With DFT (r2SCAN), we obtain for CsCl-type ruthenium monoaluminide a unit-cell volume of 26.52 Å³, a number of atoms in the cell of 2 and a volume per atom of 13.26 Å³.

Calculations on SnSiO4 (Pmma) with DFT (PBE) yield a unit-cell volume of 271.5 Å³, a number of formula units Z of 2 and a volume per atom of 22.62 Å³.

With DFT (PBEsol), we obtain for AlCaPt (Pnma) a unit-cell volume of 234.5 Å³, a number of formula units Z of 4 and a volume per atom of 19.54 Å³.

Calculations on Al2CY6 (Fm-3m) with SevenNet-l3i5 (machine-learned potential) yield a unit-cell volume (Z = 4) of 911.5 Å³.